La2MgPd2 (space group P4/mbm); r2SCAN; field gradient Vzz (La): -3.88 ×10²¹ V/m²; field gradient's asymmetry (La): 0.08; quadrupole coupling size (La): 19.3 MHz; highest NQR line (La): 4.14 MHz; field gradient Vzz (Mg): 0.55 ×10²¹ V/m²; field gradient's asymmetry (Mg): 0.00
FeSc2NpO8 (space group Cmmm); r2SCAN+U; sizes of spin moments (with spin-orbit coupling, Fe): 3.95 μB
Ru2ZrGe (space group P4/mmm); TM; volume: 15.1 Å³ per atom
rhodium diantimonide (space group P21/c); r2SCAN+SOC (remark: The undoped crystal's own electrons and holes change the coefficient by 10 μV/K or more up to 10¹⁹ per cm³ at 300 K, up to 10²⁰ at 600 K and up to 10²⁰ at 900 K, and the second set's often at heavier doping and lower temperature too. Those values, of which some even have their sign reversed, hang on the gap, and on giving electrons and holes the same relaxation time. HSE06 gives these bands a gap of 0.14 eV); undoped Seebeck coefficient (300 K): 2 μV/K; undoped Seebeck coefficient (600 K): -6 μV/K; undoped Seebeck coefficient (900 K): -5 μV/K
RbAuF4 (space group P4/mmm), on the lattice of CsAuF4; r2SCAN; mean distance to the nearest neighbour: 2.249 Å; mean distance from the Rb site to its 8 nearest neighbours: 3.269 Å
K6PdF12 (space group R-3); r2SCAN; nearest neighbours (Pd–F): 1.92 Å; nearest neighbours (F–F): 2.35 Å; nearest neighbours (K–F): 2.56 Å
Sc2NiRhAl4 (space group Amm2); r2SCAN; volume: 16.4 Å³ per atom
B3As2P (space group Cmc21), point defect Be_B; a hydrogen-like model (on r2SCAN's band mass) (remark: a hydrogen-like estimate); defect's acceptor level, above the valence-band top: 0.07 eV; defect's deepest level, from the nearer band edge: 0.07 eV
scandium(III) sulfide (space group C2/m), point defect Zr_Sc, Wyckoff position 4g (0, 0.33, 0); r2SCAN with HSE06 band edges; transition level above valence band (+1/0): 1.90 eV; transition level below conduction band (+1/0): 0.01 eV
V5SiB2 (space group I4/mcm); r2SCAN; elastic constant (C11): 509 GPa; elastic constant (C12): 104 GPa; elastic constant (C13): 123 GPa; elastic constant (C33): 441 GPa; elastic constant (C44): 195 GPa; elastic constant (C66): 172 GPa
TiRu2NiAl2 (space group P4mm), point defect Hf_Ti, 1 of 4 replaced; r2SCAN; substitution energy: 0.36 eV
MoNi2B4 (space group Immm); r2SCAN; unscreened plasma energy of free electrons: 3.76 eV; least unscreened plasma energy over polarisations: 3.31 eV; lowest plasmon: 23.69 eV; sunlight absorbed by an opaque piece: 46 %; daylight through a 10 nm film: 26 %; width of hyperbolic range: 0.00 eV